Calculated properties

| formula | symmetry | method | result |
|---|---|---|---|
| Nb$_2$RuCo$_3$ | P6$_3$/mmc | PET-OMat-S (machine-learned potential) | volume of the conventional unit cell (Z = 2) 160.5 Å³ |
| HfAg$_2$ | P4/nmm | TM | volume of the conventional unit cell (Z = 2) 110.7 Å³ |
| LaGe2 | Cmmm | r²SCAN | volume of the conventional unit cell (Z = 2) 145.3 Å³ |
| BiInS2 | R-3m | r²SCAN | volume of the conventional unit cell (hexagonal axes, Z = 3) 315.0 Å³ |